Computed values

Ba₃OSe₂ in C2/c was studied in r²SCAN+rVV10 and r²SCAN, where its frequency of the strongest IR mode equals 293 cm⁻¹, its integrated intensity of the strongest infrared absorption band equals 462 km/mol, its combined IR intensity of all vibrational modes equals 2484 km/mol and its maximum polar-mode LO frequency ωLO equals 422 cm⁻¹.
AgBiW₂O₈ in C2/m was studied in r2SCAN, where its frequency of the strongest IR mode equals 763 cm⁻¹, its integrated intensity of the strongest infrared absorption band equals 2885 km/mol, its combined IR intensity of all vibrational modes equals 13980 km/mol and its maximum polar-mode LO frequency ωLO equals 936 cm⁻¹.
Ba₅HfN₄F₂ in Amm2 was studied in r2SCAN, where its frequency of the strongest IR mode equals 500 cm⁻¹, its integrated intensity of the strongest infrared absorption band equals 1603 km/mol, its combined IR intensity of all vibrational modes equals 10324 km/mol and its maximum polar-mode LO frequency ωLO equals 655 cm⁻¹.
Within r2SCAN, SrAl₂(PO₄)₂F₂ in P2₁2₁2₁ is found to have a frequency of the strongest IR mode of 1024 cm⁻¹, an integrated intensity of the strongest infrared absorption band of 1362 km/mol, a combined IR intensity of all vibrational modes of 9910 km/mol and a maximum polar-mode LO frequency ωLO of 1186 cm⁻¹.
RbUO₃ in Pm3̄m was studied in r²SCAN+U and HSE06, where its frequency of the strongest IR mode equals 400 cm⁻¹, its integrated intensity of the strongest infrared absorption band equals 5639 km/mol, its combined IR intensity of all vibrational modes equals 7356 km/mol and its maximum polar-mode LO frequency ωLO equals 705 cm⁻¹.
Within PBEsol+U, Ba₃CaIrO₆ in R3̄c is found to have a frequency of the strongest IR mode of 492 cm⁻¹, an integrated intensity of the strongest infrared absorption band of 1561 km/mol, a combined IR intensity of all vibrational modes of 7607 km/mol and a maximum polar-mode LO frequency ωLO of 564 cm⁻¹.
Within r2SCAN, MgPdO₃ in R3c is found to have a frequency of the strongest IR mode of 599 cm⁻¹, an integrated intensity of the strongest infrared absorption band of 1024 km/mol, a combined IR intensity of all vibrational modes of 3148 km/mol and a maximum polar-mode LO frequency ωLO of 654 cm⁻¹.
K₃(CO₃)F in R3̄c was studied in r2SCAN, where its frequency of the strongest IR mode equals 1382 cm⁻¹, its integrated intensity of the strongest infrared absorption band equals 2453 km/mol, its combined IR intensity of all vibrational modes equals 3308 km/mol and its maximum polar-mode LO frequency ωLO equals 1459 cm⁻¹.
Sr₂BN₂I in P2₁/m was studied in r2SCAN, where its frequency of the strongest IR mode equals 1722 cm⁻¹, its integrated intensity of the strongest infrared absorption band equals 1176 km/mol, its combined IR intensity of all vibrational modes equals 3556 km/mol and its maximum polar-mode LO frequency ωLO equals 1773 cm⁻¹.
CaInMoF6 in P-31c was studied in r²SCAN+U and HSE06, where its frequency of the strongest IR mode equals 417 cm⁻¹, its integrated intensity of the strongest infrared absorption band equals 932 km/mol, its combined IR intensity of all vibrational modes equals 2591 km/mol and its maximum polar-mode LO frequency ωLO equals 510 cm⁻¹.
Within r2SCAN, Tl₂Au₄S₃ in Pmmn is found to have a frequency of the strongest IR mode of 308 cm⁻¹, an integrated intensity of the strongest infrared absorption band of 310 km/mol, a combined IR intensity of all vibrational modes of 958 km/mol and a maximum polar-mode LO frequency ωLO of 364 cm⁻¹.
Within r2SCAN, Cu2HfTe2Se in C2/m is found to have a frequency of the strongest IR mode of 173 cm⁻¹, an integrated intensity of the strongest infrared absorption band of 162 km/mol, a combined IR intensity of all vibrational modes of 565 km/mol and a maximum polar-mode LO frequency ωLO of 222 cm⁻¹.
orthorhombic LaYO₃ in Pnma was studied in r2SCAN, where its frequency of the strongest IR mode equals 305 cm⁻¹, its integrated intensity of the strongest infrared absorption band equals 812 km/mol, its combined IR intensity of all vibrational modes equals 4814 km/mol and its maximum polar-mode LO frequency ωLO equals 612 cm⁻¹.
NaClO₄·2H₂O in P1̄ was studied in r²SCAN+rVV10 and r²SCAN, where its frequency of the strongest IR mode equals 3607 cm⁻¹, its integrated intensity of the strongest infrared absorption band equals 766 km/mol, its combined IR intensity of all vibrational modes equals 6018 km/mol and its maximum polar-mode LO frequency ωLO equals 3767 cm⁻¹.
Within r²SCAN+rVV10 and r²SCAN, SnS₂ in R3̄m is found to have a frequency of the strongest IR mode of 209 cm⁻¹, an integrated intensity of the strongest infrared absorption band of 1105 km/mol, a combined IR intensity of all vibrational modes of 1171 km/mol and a maximum polar-mode LO frequency ωLO of 360 cm⁻¹.
CaPtP2O7 in Imma was studied in r2SCAN, where its frequency of the strongest IR mode equals 980 cm⁻¹, its integrated intensity of the strongest infrared absorption band equals 1569 km/mol, its combined IR intensity of all vibrational modes equals 7149 km/mol and its maximum polar-mode LO frequency ωLO equals 1287 cm⁻¹.